Simulation summary

* a-Hf0.54Sc0.46O0.71N0.71: r2SCAN+rVV10 (remark: a learned potential made the glass) harmonic specific heat at 500 K 0.390 J/g·K, harmonic specific heat at 600 K 0.403 J/g·K
* a-La2O3-Ta2O5-SiO2-HfO2 (32.1 mol% SiO2, 19.1 mol% Ta2O5 and 15.3 mol% HfO2, balance La2O3): r2SCAN+rVV10 (remark: a learned potential made the glass) harmonic specific heat at 100 K 0.157 J/g·K, harmonic specific heat at 150 K 0.222 J/g·K, harmonic specific heat at 200 K 0.272 J/g·K, harmonic specific heat at 250 K 0.309 J/g·K, harmonic specific heat at 300 K 0.337 J/g·K, harmonic specific heat at 400 K 0.375 J/g·K
* a-Al0.69Hf0.31O1.2N0.3: r2SCAN+rVV10 (remark: a learned potential made the glass) harmonic specific heat at 500 K 0.547 J/g·K, harmonic specific heat at 600 K 0.573 J/g·K
* amorphous Si80B20 oxynitride with 50% N: r2SCAN+rVV10 (remark: a learned potential made the glass) harmonic specific heat at 500 K 1.00 J/g·K, harmonic specific heat at 600 K 1.08 J/g·K
* a-SiO2-Al2O3-ZrO2 (24.6 mol% ZrO2 and 17 mol% Al2O3, balance SiO2): r2SCAN+rVV10 (remark: a learned potential made the glass) harmonic specific heat at 100 K 0.229 J/g·K, harmonic specific heat at 150 K 0.365 J/g·K, harmonic specific heat at 200 K 0.478 J/g·K, harmonic specific heat at 250 K 0.570 J/g·K, harmonic specific heat at 300 K 0.645 J/g·K, harmonic specific heat at 400 K 0.753 J/g·K
* amorphous Hf78Ta22 oxide: r2SCAN+rVV10 (remark: a learned potential made the glass) harmonic specific heat at 100 K 0.117 J/g·K, harmonic specific heat at 150 K 0.172 J/g·K, harmonic specific heat at 200 K 0.216 J/g·K, harmonic specific heat at 250 K 0.249 J/g·K, harmonic specific heat at 300 K 0.274 J/g·K, harmonic specific heat at 400 K 0.306 J/g·K
* a-Ge49Te32Se19: r2SCAN+rVV10 (remark: a learned potential made the glass) harmonic specific heat at 100 K 0.205 J/g·K, harmonic specific heat at 150 K 0.237 J/g·K, harmonic specific heat at 200 K 0.251 J/g·K, harmonic specific heat at 250 K 0.258 J/g·K, harmonic specific heat at 300 K 0.263 J/g·K, harmonic specific heat at 400 K 0.267 J/g·K
* a-Si0.88Zr0.12O0.24N1.17: r2SCAN+rVV10 (remark: a learned potential made the glass) harmonic specific heat at 100 K 0.166 J/g·K, harmonic specific heat at 150 K 0.299 J/g·K, harmonic specific heat at 200 K 0.421 J/g·K, harmonic specific heat at 250 K 0.528 J/g·K, harmonic specific heat at 300 K 0.619 J/g·K, harmonic specific heat at 400 K 0.753 J/g·K